Simulation summary

Fe₅MnSe₆ (P-3m1, No. 164) by r²SCAN (remark: another spin order may be lower) => net magnetic moment 9.43 μB per formula unit
Zn₄OS₃ (P-43m, No. 215) by r²SCAN => magnetic moment per formula unit 0.00 μB
PbGe(BO3)2 (R-3) by r²SCAN => net magnetic moment 0.00 μB per formula unit
VLa₂Te₅ (P4/mmm, No. 123) by r2SCAN+rVV10 => total magnetic moment per formula unit 0.00 μB
WIn₃O₇ (P1, No. 1) by r2SCAN+U => magnetic moment 0.00 μB per formula unit
AgAlTeS (Cc) by r²SCAN => magnetic moment per formula unit 0.00 μB
colquiriite-type CrCaLiF₆ by HSE06 => total magnetic moment 3.00 μB/formula unit
beta-Fe₂PO₅ by r²SCAN => magnetic moment 0.00 μB per formula unit
V₃WO₈ (Cmmm, No. 65) by r²SCAN (remark: other calculations of this phase find no net moment) => net magnetic moment 5.00 μB per formula unit
CsCl-type MgLu by PBE => magnetic moment 0.00 μB per formula unit
PaLiKSe₃ (Cmcm, No. 63) by r2SCAN+rVV10 => total magnetic moment 0.00 μB/formula unit
PtCo (Pm-3m, No. 221) by PBE (remark: another spin order may be lower) => total spin moment 2.34 μB per formula unit
SnFeNd₃ (Pm-3m, No. 221) by MVS (remark: doubtful; another spin order may be lower) => net magnetic moment 9.64 μB per formula unit
Rh₃Cr (Pm-3m, No. 221) by r²SCAN => total spin moment per formula unit 0.00 μB
Cs₂Ni₂Te₃O₉ (R3m, No. 160) by r2SCAN+U => net magnetic moment 0.00 μB/formula unit
SnBr₂F₂ (P4/mmm, No. 123) by rev-vdW-DF2 => total spin moment 0.00 μB/formula unit
Zr₄VTa₃C₄N₄ (P3m1, No. 156) by PBEsol (remark: doubtful; another spin order may be lower) => magnetic moment 0.89 μB/formula unit
Au₂V (Cmcm, No. 63) by LDA (remark: in its own antiferromagnetic order) => total magnetization per formula unit 0.00 μB
MnNi4Pt4 (I4/mmm) by r²SCAN => magnetic moment 8.23 μB/formula unit
Au₂Pd₉Mn (P4/mmm, No. 123) by LDA (remark: another spin order may be lower) => magnetic moment per formula unit 4.83 μB
CdNi₄Sb₁₂ (Im-3, No. 204) by r2SCAN+rVV10 => magnetic moment 0.00 μB/formula unit
Al₅Co₈Mo₂Hf₅ (I4/mmm, No. 139) by r²SCAN (remark: the magnetic order is undecided) => magnetic moment 0.00 μB/formula unit
KBeNbO4 (P63) by r2SCANh => net magnetic moment 0.00 μB per formula unit
Al₂Pd₅Np (I4/mmm, No. 139) by r²SCAN => total magnetic moment 0.00 μB per formula unit